{"formula": "chromium tantalate (CrTaO4)", "sg": "P21/c", "xc": "r²SCAN+U", "mean Bader basin volume (Cr) [Å³]": 7.9, "mean Bader basin volume (Ta) [Å³]": 8.9, "mean Bader basin volume (O) [Å³]": 12.2}